First-principles data

[WC] LiHfPtAl (space group F-43m): cell volume (16 atoms) = 248.0 Å³
[PET-OMat-S (machine-learned potential)] intermetallic Hf2RuNi (space group Cmmm, orthorhombic): unit cell volume = 265.6 Å³, number of formula units Z = 4, volume per atom = 16.60 Å³
[PBEsol] Nb6C5S (space group P-31m): cell volume V (12 atoms) = 140.0 Å³
[r2SCAN] holmium scandium oxide (Ho3ScO6) (space group R-3, rhombohedral): unit cell volume (hexagonal axes) = 830.4 Å³, number of atoms in the cell = 60
[SevenNet-0 (machine-learned potential)] PtIn4 (space group Im-3m): unit cell volume (Z = 2) = 257.4 Å³
[PBE] AgAuF4 (space group I4/mcm): volume of the unit cell = 380.7 Å³, number of atoms in the cell = 24, volume per atom = 15.86 Å³
[PBEsol] zinc cadmium mercury telluride (ZnCdHg2Te4) (space group P-42m, tetragonal): unit-cell volume = 260.3 Å³, number of formula units Z = 1
[r²SCAN+D4] RaBON (space group R-3c): unit cell volume (hexagonal axes, 72 atoms) = 1157 Å³, volume per atom = 16.07 Å³